B2Al5As4Bi3 (R3m); PET-OMAD-S (machine-learned potential); cell volume V (hexagonal axes, 42 atoms): 984.1 Å³; volume per atom: 23.43 Å³
CsFe₂O₃F (No. 182); r2SCAN; cell volume V (Z = 2): 266.7 Å³
Sr₂MnReSi₂ (No. 115); PET-OMat-S (machine-learned potential); cell volume V: 144.4 Å³; number of formula units Z: 1
HfNb₂N₃ (No. 164); MACE-MPA-0 (machine-learned potential); cell volume V (Z = 1): 67.26 Å³; volume per atom: 11.21 Å³